Simulation summary

We ran HSE06 hybrid DFT on L12 TaIr3 [Pm-3m] (at 2 GPa) and found that its calculated band gap is 0.00 eV.
When K3Y(BO3)2 [Pnnm] is calculated with r2SCAN meta-GGA, the nearest neighbours (B–O) is 1.38 Å, the nearest neighbours (Y–O) is 2.25 Å and the nearest neighbours (K–O) is 2.73 Å.
We ran r2SCAN meta-GGA on Ac3InGa5O14 [P321] and found that its states at Fermi level with spin-orbit coupling is 0.44 per eV per atom.
When a neutral S-site vacancy in ZnMn2S4 [Fd-3m] (S-rich) is calculated with r2SCAN meta-GGA, the unrelaxed formation energy is 2.33 eV and the change of net moment is 2 μB.
When KTc2Cl11 [P-1] is calculated with r2SCAN+rVV10, the field gradient Vzz (K) is -0.68 ×10²¹ V/m², the field gradient's asymmetry (K) is 0.59, the quadrupole coupling size (K) is 0.996 MHz and the highest NQR line (K) is 0.526 MHz.
When Mg2ZnSeS2 [Cmc21] is calculated with r2SCAN meta-GGA, the rms displacement at 298 K (Se, a) is 0.106 Å, the rms displacement at 298 K (Se, b) is 0.100 Å, the rms displacement at 298 K (Se, c) is 0.101 Å, the rms displacement at 298 K (S, a) is 0.100 Å, the rms displacement at 298 K (S, b) is 0.102 Å and the rms displacement at 298 K (S, c) is 0.107 Å.
When TaMo4CN4 [P3m1] is calculated with DFT (PBEsol), the bulk modulus is 374 GPa.
When CuSO4 [C2/c] is calculated with r2SCAN meta-GGA, the mean electron effective mass is 21.00 m_e.
We ran HSE06 hybrid DFT on KNaGa2O4 [I-4] and found that its volume is 14.2 Å³/atom.
We ran DFT-LDA on Cu3Sn4 [C2/m] (+2.25% shear strain between [100] and [010]) and found that its density of states within about 0.2 eV of the Fermi level is 0.336 states/eV per atom, its energy relative to the unstrained cell is 1.182 meV/atom and its shear stress is 0.859 GPa.
We ran DFT (PBEsol) on HfTiIr4Zn2 [P4/mmm] and found that its lowest optical phonon at the zone centre (negative if imaginary) is 78.85 cm⁻¹.
We ran r2SCAN+rVV10 on C8H15N3O2S [P-1] and found that its volume is 8.6 Å³/atom.